{"compound": "Ba4B11O20F", "space_group": "#36", "method": "DFT (r2SCAN)", "remark": "has imaginary modes", "electronic permittivity": 2.68, "refractive index": 1.64, "birefringence": 0.014, "reflectance below the gap": 0.058, "electronic polarisability [Å³ per formula unit]": 37.4, "highest polar longitudinal frequency [cm-1]": 1453}
{"compound": "strontium tetrafluoroborate", "space_group": "#164", "method": "r2SCAN+rVV10", "exfoliation energy [meV/Å²]": 26.2, "exfoliation energy [meV/atom]": 69, "layer ionisation energy [eV]": 10.62, "layer electron affinity [eV]": 2.13, "layer thickness between outermost nuclei [Å]": 6.12}